Computed values

Sr2NiAuIn4 (No. 38); r²SCAN; E_hull 52 meV/atom; E_coh 3.17 eV/atom; Fermi-level density of states 0.43 per eV per atom; band-structure Sommerfeld coefficient γ_band 8.00 mJ/(mol K²); density 7.44 g/cm³; DFT+SOC formation energy -0.525 eV/atom
LiMgCuGa (No. 216); r2SCAN, harmonic; band-edge frequency ratio f_upper/f_lower of the first phononic bandgap calculated with r2SCAN (1 if no gap exists) 1.28; r2SCAN zero-point vibrational energy 40.1 meV/atom; r2SCAN vibrational entropy at 298 K 116.8 J/(mol K)
ordered Ba0.4Sr0.4Ca0.2TiO3 (No. 6); r2SCAN, harmonic; band-edge frequency ratio f_upper/f_lower of the first phononic bandgap calculated with r2SCAN (1 if no gap exists) 1.18; r2SCAN zero-point vibrational energy 59.8 meV/atom; r2SCAN vibrational entropy at 298 K 108.0 J/(mol K)
C10H12O14Y2 (No. 2); r2SCAN+rVV10; isochoric heat capacity CV at T = 50 K 84 J/(mol K); isochoric heat capacity CV at T = 100 K 198 J/(mol K); isochoric heat capacity CV at T = 200 K 342 J/(mol K); isochoric heat capacity CV at T = 298 K 445 J/(mol K); isochoric heat capacity CV at T = 600 K 650 J/(mol K); isochoric heat capacity CV at T = 1000 K 775 J/(mol K)
strontium carbonate (SrCO3) (No. 176); a learned potential, harmonic, at constant volume, without any electrons' part, on a structure that the potential relaxed and DFT didn't; harmonic phonon heat capacity at 298 K calculated with a machine-learned potential 81.0 J/(mol K) [measured: SrCO3 (Pnma): heat capacity = 81 J/(mol K) (298 K)]
NbWB2 (Amm2); PBEsol+DMFT; γel 3.920 mJ/(mol K²)
Cu2NiSnSe4 (C2); r²SCAN; E_hull 24 meV/atom; E_coh 3.56 eV/atom; Fermi-level density of states 0.11 per eV per atom; band-structure Sommerfeld coefficient γ_band 2.08 mJ/(mol K²); density 5.79 g/cm³; DFT+SOC formation energy -0.329 eV/atom
Nd3TaO7 (No. 20); r²SCAN; vibrational contribution to the entropy at 50 K 21 J/(mol K); vibrational contribution to the entropy at 100 K 70 J/(mol K); vibrational contribution to the entropy at 200 K 169 J/(mol K); vibrational contribution to the entropy at 298 K 251 J/(mol K); vibrational contribution to the entropy at 600 K 420 J/(mol K); vibrational contribution to the entropy at 1000 K 556 J/(mol K)
La3Pd7As4 (No. 12); r²SCAN; E_hull 18 meV/atom; E_coh 4.72 eV/atom; Fermi-level density of states 0.30 per eV per atom; band-structure Sommerfeld coefficient γ_band 9.8 mJ/(mol K²); density 8.85 g/cm³
Mg2Hf2Rh3 (R-3m); r²SCAN; E_hull 60 meV/atom; E_coh 5.37 eV/atom; Fermi-level density of states 0.52 per eV per atom; band-structure Sommerfeld coefficient γ_band 8.61 mJ/(mol K²); density 9.36 g/cm³; DFT+SOC formation energy -0.729 eV/atom
Tl2MnCr2Te6 (No. 12); r2SCAN+rVV10; E_hull 22 meV/atom; E_coh 3.19 eV/atom; Fermi-level density of states 0.36 per eV per atom; band-structure Sommerfeld coefficient γ_band 9.3 mJ/(mol K²); density 6.83 g/cm³; DFT+SOC formation energy -0.385 eV/atom
Mg4PtAu3Sb4 (No. 215); PBEsol; average linear thermal expansion coefficient at room temperature 12.86 ppm/°C; macroscopic Grüneisen parameter at room temperature 1.828; heat capacity at constant pressure (300 K) 293.3 J/(mol K); entropy at 298.15 K 454.7 J/(mol K)